## Y4NiSe3 (space group Cmmm)
DFT (r2SCAN) results
rigidity modulus: 41.9 GPa
modulus of elasticity: 105 GPa
Poisson's ratio ν: 0.26
density ρ: 5.68 g/cm3
modulus of hydrostatic compression: 71.9 GPa
universal elastic anisotropy (AU): 0.47